In₅Sn [#155], 119Sn Mössbauer resonance
functional: r2SCAN meta-GGA
isomer shift against CaSnO3 or SnO2 (Sn): 2.84 mm/s
quadrupole splitting (Sn): 0.04 mm/s

Rb₂Sn₂S₅ [#15], 119Sn Mössbauer resonance
functional: r2SCAN+rVV10
isomer shift against CaSnO3 or SnO2 (Sn): 1.24 mm/s
quadrupole splitting (Sn): 0.52 mm/s
field gradient Vzz (Sn): -6.20 ×10²¹ V/m²
field gradient's asymmetry (Sn): 0.30

SnNbF₆ [#12], 119Sn Mössbauer resonance
functional: r2SCAN meta-GGA
isomer shift against CaSnO3 or SnO2 (Sn): 4.67 mm/s
quadrupole splitting (Sn): 0.16 mm/s
field gradient Vzz (Sn): -1.90 ×10²¹ V/m²
field gradient's asymmetry (Sn): 0.15

Au6Sn2Si [P21/c], 119Sn Mössbauer spectrum
functional: r2SCAN meta-GGA
isomer shift against CaSnO3 or SnO2 (Sn): 2.69 mm/s
quadrupole splitting (Sn): -0.51 mm/s
field gradient Vzz (Sn): 5.71 ×10²¹ V/m²
field gradient's asymmetry (Sn): 0.66

Ba₂Pd₃Ga₄Sn [#115], 119Sn Mössbauer resonance
functional: r2SCAN meta-GGA
isomer shift against CaSnO3 or SnO2 (Sn): 1.96 mm/s
quadrupole splitting (Sn): 1.04 mm/s
field gradient Vzz (Sn): -12.5 ×10²¹ V/m²
field gradient's asymmetry (Sn): 0.00

Nd₂SnS₅ [#55], 119Sn Mössbauer resonance
functional: r2SCAN meta-GGA
isomer shift against CaSnO3 or SnO2 (Sn): 1.22 mm/s
quadrupole splitting (Sn): -0.26 mm/s
field gradient Vzz (Sn): 3.11 ×10²¹ V/m²
field gradient's asymmetry (Sn): 0.32